Na3Li3Sb2 [P-6m2] / PET-OMAD-S (machine-learned potential) / θD from the mean sound velocity: 236.1 K
SnZrGe2O8 [#2] / MACE-MPA-0 (machine-learned potential) / θD from the mean sound velocity: 635.9 K